Simulation summary

According to PBEsol+DMFT at 600 K, BiI3-type CrCl₃ (double counting: following, kelvin: 600) has a magnetic ions' share of the states at the poorer edge of the gap by DMFT, taken as 0 if there is no gap or a wide band sets it of 68 % and a mean lasting moment of the Cr atoms by DMFT of 3.0 μB.
At the PBEsol+DMFT at 600 K with a fixed double counting level, YCo₄P₂ [P4₂/mnm] (double counting: fixed, kelvin: 600) shows a magnetic ions' share of the states at the poorer edge of the gap by DMFT, taken as 0 if there is no gap or a wide band sets it of 0.0 %.
According to PBEsol+DMFT at 600 K with a fixed double counting, Mn2Ir2Al [I4/mmm] (double counting: fixed, kelvin: 600) has a magnetic ions' share of the states at the poorer edge of the gap by DMFT, taken as 0 if there is no gap or a wide band sets it of 0.0 %.
At the PBEsol+DMFT at 600 K with a fixed double counting level, Ni₉Sn [P4/mmm] (double counting: fixed, kelvin: 600) shows a magnetic ions' share of the states at the poorer edge of the gap by DMFT, taken as 0 if there is no gap or a wide band sets it of 0.0 %.
According to PBEsol+DMFT at 600 K, SrMnO₂ [P2/m] (double counting: following, kelvin: 600) has a magnetic ions' share of the states at the poorer edge of the gap by DMFT, taken as 0 if there is no gap or a wide band sets it of 0.0 % and a mean lasting moment of the Mn atoms by DMFT of 4.8 μB.
At the PBEsol+DMFT at 600 K level, rutile NiF₂ (double counting: following, kelvin: 600) shows a magnetic ions' share of the states at the poorer edge of the gap by DMFT, taken as 0 if there is no gap or a wide band sets it of 88 %.
At the PBEsol+DMFT at 600 K with a fixed double counting level, LaCoIn₅ [P4/mmm] shows a magnetic ions' share of the states at the poorer edge of the gap by DMFT, taken as 0 if there is no gap or a wide band sets it of 0.0 %.
At the PBEsol+DMFT at 600 K level, KCu3NiO6 [R-3m] (double counting: following, kelvin: 600) shows a magnetic ions' share of the states at the poorer edge of the gap by DMFT, taken as 0 if there is no gap or a wide band sets it of 0.0 %.
According to PBEsol+DMFT at 600 K with a fixed double counting, Sr₃MnN₃H [P6₃/m] (double counting: fixed, kelvin: 600) has a magnetic ions' share of the states at the poorer edge of the gap by DMFT, taken as 0 if there is no gap or a wide band sets it of 0.0 %.
At the PBEsol+DMFT at 600 K with U = 9.5 eV, J = 1.08 eV and a fixed double counting level, KNi₄Se₄ [Cmmm] (u: 9.5, j: 1.08, double counting: fixed, kelvin: 600) shows a magnetic ions' share of the states at the poorer edge of the gap by DMFT, taken as 0 if there is no gap or a wide band sets it of 0.0 %.
According to PBEsol+DMFT at 600 K, TiBr₃ [Pm3̄m] (double counting: following, kelvin: 600) has a magnetic ions' share of the states at the poorer edge of the gap by DMFT, taken as 0 if there is no gap or a wide band sets it of 0.0 %.
According to PBEsol+DMFT at 600 K with U = 5.6 eV and a fixed double counting, Ti₆Mn₇H₃ [R32] (u: 5.6, double counting: fixed, kelvin: 600) has a magnetic ions' share of the states at the poorer edge of the gap by DMFT, taken as 0 if there is no gap or a wide band sets it of 0.0 %.
At the PBEsol+DMFT at 600 K level, jimboite (Mn₃(BO₃)₂) (double counting: following, kelvin: 600) shows a magnetic ions' share of the states at the poorer edge of the gap by DMFT, taken as 0 if there is no gap or a wide band sets it of 0.0 %.
At the PBEsol+DMFT at 600 K level, NaMnF₄ [P2₁/c] (double counting: following, kelvin: 600) shows a magnetic ions' share of the states at the poorer edge of the gap by DMFT, taken as 0 if there is no gap or a wide band sets it of 79 %.
According to PBEsol+DMFT at 600 K with U = 5.7 eV and a fixed double counting, TaMnB3 [Cmcm] (u: 5.7, double counting: fixed, kelvin: 600) has a magnetic ions' share of the states at the poorer edge of the gap by DMFT, taken as 0 if there is no gap or a wide band sets it of 0.0 %.
At the PBEsol+DMFT at 600 K with a fixed double counting level, Co3Si [Fm-3m] (double counting: fixed, kelvin: 600) shows a magnetic ions' share of the states at the poorer edge of the gap by DMFT, taken as 0 if there is no gap or a wide band sets it of 0.0 %.